When hexagonal Ba$_5$Ru$_2$O$_{10}$ in P6$_3$/mmc, no. 194 is calculated with DFT (r2SCAN), the electron eff. mass (ab plane) is 2.9 mₑ and the electron effective mass along c is 9.2 mₑ.
We ran hybrid DFT (HSE06) on monoclinic C$_{14}$H$_{12}$N$_2$O$_6$ in P2$_1$/c, no. 14 and found that its calculated lowest direct bandgap is 3.54 eV and its calculated band gap with SOC is 3.50 eV.
When hexagonal Sc$_6$NiPt$_3$Cu$_6$ in P$\bar{6}$, no. 174 (pressurized to 6 GPa) is calculated with DFT-PBEsol, the volume per atom is 15.6 Å3/atom.
When Pu2O2Cl5 in Cmmm is calculated with r²SCAN+U, the ħω_p is 1.98 eV, the √⟨v_F²⟩ is 9.13 ×10⁵ m/s, the figure of merit ρ$_{0λ}$ is 114 ×10⁻¹⁶ Ω m², the minimum unscreened plasma frequency is 0.06 eV, the ħω_p (max) is 3.43 eV and the resistivity scaling figure of merit ρλ for the best axis is 38.1 ×10⁻¹⁶ Ω m².